Calculated properties

- AgAu5Cd2 [I4/mmm], in the AgAu5In2 lattice: r²SCAN N(E) within ~0.2 eV of EF 0.288 states/eV per atom
- Rb3CeTb3Se8 [R-3m]: r2SCAN+rVV10 (remark: 4f levels left out) calculated Eg (direct) 1.07 eV
- BaCaGa4O8 [Imm2], at a pressure of 5 GPa: HISS calculated bandgap energy 6.02 eV
- Mg2Al2Se5 [P-3m1]: r2SCAN+rVV10 calculated density 3.97 g/cm3, E_hull (compound itself excluded from the hull) 17 meV per atom, cohesive energy per atom 3.94 eV atom⁻¹
- Ca2RhPt3As4 [P-4m2]: r²SCAN calculated bandgap energy 0.00 eV
- m-ZrO2, C_Zr: DD-RSH-CAM charge-state transition level (+/4+) referenced to the VBM 1.35 eV, charge-state transition level (+/4+) under the CBM 4.93 eV, charge-state transition level (0/+) referenced to the VBM 1.64 eV, charge-state transition level (0/+) under the CBM 4.64 eV, charge-state transition level (2-/0) referenced to the VBM 5.17 eV, charge-state transition level (2-/0) under the CBM 1.11 eV
- SrSn(PO4)2 [C2/c], free holes: HSE06 + SOC Seebeck coefficient (1e+18 cm⁻³ doping, 300 K) 612 μV K⁻¹, Seebeck coefficient (1e+19 cm⁻³ doping, 300 K) 415 μV K⁻¹, Seebeck coefficient (1e+20 cm⁻³ doping, 300 K) 225 μV K⁻¹, Seebeck coefficient (1e+21 cm⁻³ doping, 300 K) 86 μV K⁻¹
- CaZnOS [P63mc], at 300 K: r²SCAN median MFP of heat-carrying phonons 24 nm, median speed of heat-carrying phonons 3.0 km s⁻¹, median relaxation time of heat-carrying phonons 8.3 ps